Calculated properties

We ran r2SCAN+U on TlUGeO5 [C2/c] and found that its volume is 16.5 Å³ per atom.
When Ni31Si12 [P321] is calculated with LAK, the spin moment of Ni is 0.00 μB.
We ran rev-vdW-DF2 on LiTiSCl3 [P2/m] and found that its density is 2.59 g/cm³ and its energy above competing phases is 30 meV/atom.
When quadruple perovskite PrCu3Fe4O12 is calculated with r2SCAN+U, the nearest neighbours (Cu–O) is 1.87 Å, the nearest neighbours (Fe–O) is 2.00 Å and the nearest neighbours (Pr–O) is 2.62 Å.